Calculated properties

Pt₃Pd₃Y₂Si in No. 1
functional: PBEsol+DMFT
largest persistent d-electron local moment in the paramagnet: 0.017 μ_B
maximum short-time (τ = 0) d-shell moment: 0.720 μ_B
quasiparticle mass enhancement: 1.004